Calculated properties

| Compound | Space group | System | Method | Remark | Result |
|---|---|---|---|---|---|
| C7H6BNO2 | P21/c | - | DFT-HSE06 | - | calculated bandgap 4.38 eV |
| BiSbS3 | Pnma, No. 62 | (001) facet, outermost layer S, subsurface Sb, from the bulk band edges | r2SCAN+rVV10 | - | surface ionization potential 5.81 eV |
| Cs4UBr7 | C2/m, No. 12 | - | r2SCAN+U | - | electron DOS effective mass 2.6 m₀; effective density of states at the conduction band edge at room temperature 1.1e+20 per cm³; gap to the next-higher conduction band in the same spin channel 0.00 eV; absolute energy difference between the majority- and minority-spin conduction band edges 0.60 eV; valence-band hole effective mass 31 m₀; valence-band density-of-states effective mass 17 m₀ |
| Sc4AsSe3 | Cmmm, No. 65 | +3% biaxial strain in the (001) plane | DFT-r2SCAN | - | unit-cell edge length a 7.989 Å; length of lattice vector b 11.28 Å; cell parameter along the c axis 3.781 Å; ρ_calc 4.794 g/cm3; mean distance to the closest neighbouring atom 2.717 Å; minimum first-shell coordination distance d_min of Se 2.753 Å |
| Hf2NiP | P2_1/m, No. 11 | - | DFT-r2SCAN | - | second-order elastic constant C11 334 GPa; second-order elastic constant C12 115 GPa; second-order elastic constant C13 101 GPa; second-order elastic constant C22 301 GPa; second-order elastic constant C23 128 GPa; second-order elastic constant C33 270 GPa |
| TlCdMoF6 | P-31c, No. 163 | - | DFT-HSE06 | - | calculated bandgap 3.40 eV |
| P-4m2 AlInAs2(100) [zincblende (110)] on Fm-3m SrSe(100) | - | - | r2SCAN+rVV10 | - | interfacial work of separation 0.38 J m⁻²; shortest interatomic distance across the interface 2.79 Å; interface dipole potential step ΔV 1.11 eV |
| CsSnSbBr6 | P312, No. 149 | - | DFT-PBEsol | - | V/N 42.2 Å³/atom |
| molybdenum(II) iodide (MoI2) | Cmce, No. 64 | - | r2SCAN+U+rVV10 | - | spin contribution to the Mo magnetic moment 0.00 Bohr magnetons |
| ScRh4Sn3 | I4/mmm, No. 139 | - | DFT-r2SCAN | - | L* value 74; CIELAB a* 1; CIELAB b* (+ yellow, − blue) 1; CIELAB chroma C* 1 |
| Ce2Ru2Al | Cmce, No. 64 | - | DFT-r2SCAN | - | occupation n_5d per Ce atom 2.5; band center ε_5d − EF of occupied Ce states -2.34 eV; occupation n_4f per Ce atom 1.0; band center ε_4f − EF of occupied Ce states -1.19 eV; occupation n_4d per Ru atom 7.3; band center ε_4d − EF of occupied Ru states -2.43 eV |
| W3Ge2 | C2/m | - | DFT-r2SCAN | - | magnetic moment 0.00 Bohr magnetons per atom |
| chalcopyrite ZGP | I-42d, No. 122 | +0.5% biaxial strain in the (110) plane | DFT-PBEsol | - | lowest ω_opt(Γ) (< 0 if imaginary) 93.96 cm-1 |
| Sc2CS | R3m, No. 160 | -1% biaxial strain in the (0001) plane | DFT-PBEsol | - | lowest ω_opt(Γ) (< 0 if imaginary) 217.3 cm-1 |
| Rb3Y2ScSe3S3 | Cm, No. 8 | - | DFT-r2SCAN | - | V/N 28.0 Å³/atom |
| Zr3Rh4Si4 | Immm, No. 71 | - | DFT-r2SCAN | - | modulus of elasticity in shear 96.1 GPa; tensile modulus 248 GPa; negative ratio of transverse to axial strain 0.29; ρ_calc 7.71 g/cm3; B 198 GPa; universal anisotropic index 0.23 |
| film of Ti2AlN(0001) on SrTa4O11(11-20) | - | - | r2SCAN+rVV10 | - | shortest interatomic distance across the interface 1.92 Å; interface dipole potential step ΔV 0.20 eV |
| LaCoN3 | C2/m | - | DFT-r2SCAN | - | convex hull distance ΔE_hull 36 meV/atom; cohesive energy 5.21 eV per atom; ρ_calc 5.07 g/cm3 |
| CaYSbTe | P4/mmm, No. 123 | - | DFT-r2SCAN | - | modulus of elasticity in shear 34 GPa; tensile modulus 84 GPa |
| Ta2Ni3PdAu2 | I2_12_12_1, No. 24 | - | HISS | doubtful: it includes the strain energy of another functional's geometry | energy relative to the ordered C222 structure -26.46 meV/atom |
| Tm2Ni3Si5 | Ibam, No. 72 | - | DFT-r2SCAN | - | reflectance at a wavelength of 450 nm 48 %; reflectance at a wavelength of 550 nm 48 %; reflectance at a wavelength of 633 nm 48 %; reflectance at a wavelength of 650 nm 49 % |
| HgZn2Cd2STe4 | P1 | P1 order with 50% unlike pairs | DFT-PBEsol | - | formation energy per atom -0.37 eV per atom |
| BaSrZn2O2Se2 | P3m1 | La on Sr's site, in the growth that favours it most | r2SCAN with HSE06 band edges | - | defect formation energy E^f for a mid-gap Fermi level -0.54 eV |
| CaPd5As2 | Immm, No. 71 | - | DFT-r2SCAN | - | average QTAIM charge of Ca 1.47 e; average QTAIM charge of Pd -0.24 e; average QTAIM charge of As -0.14 e |